Simulation summary

1. MgZn5Se4Te2 (P3m1): GGA-PBEsol elastic stiffness constant C13 33.30 GPa, elastic stiffness constant C33 104.7 GPa, elastic stiffness constant C44 17.16 GPa, νH 0.322, longitudinal sound velocity vl (polycrystalline) 4.069 km s⁻¹, transverse wave speed cT in a polycrystalline solid 2.084 km s⁻¹
2. CdTiSO6 (No. 163): GGA-PBEsol elastic stiffness constant C13 76.01 GPa, elastic stiffness constant C33 155.0 GPa, elastic stiffness constant C44 43.09 GPa, νH 0.326, longitudinal sound velocity vl (polycrystalline) 6.657 km s⁻¹, transverse wave speed cT in a polycrystalline solid 3.386 km s⁻¹
3. Zn5SSe2Te2 (I-4m2): GGA-PBEsol elastic stiffness constant C13 48.82 GPa, elastic stiffness constant C33 80.10 GPa, elastic stiffness constant C44 36.16 GPa, νH 0.305, longitudinal sound velocity vl (polycrystalline) 4.239 km s⁻¹, transverse wave speed cT in a polycrystalline solid 2.247 km s⁻¹